DFT results

Formula & Space group & System & Theory & Remark & Result \\
\hline
Mg$_2$(SeO$_3$)F$_2$ & #62 & $\mathrm{N_{O}}$ defect, site 4c at 0.16 0.25 0.1 & r²SCAN with HSE06 band edges & - & photoluminescence linewidth at 300 K for recombination of a conduction-band electron with the defect in charge state 0 0.66 eV \\
InAl$_2$Sb$_3$ & #9 & $\mathrm{Sb_{i}}$ defect & r²SCAN+rVV10 with HSE06 band edges & further charges may be stable & photoluminescence linewidth at 300 K for recombination of a conduction-band electron with the defect in charge state 0 0.20 eV \\
CaAl$_2$SiO$_6$ & #9 & $\mathrm{Ce_{Ca}}$ defect & r²SCAN with HSE06 band edges & further charges may be stable & photoluminescence linewidth at 300 K for recombination of a conduction-band electron with the defect in charge state +2 0.67 eV \\
ScAlTeO$_6$ & #163 & $\mathrm{Sb_{Te}}$ defect & r²SCAN with HSE06 band edges & further charges may be stable & photoluminescence linewidth at 300 K for recombination of a conduction-band electron with the defect in charge state 0 0.71 eV \\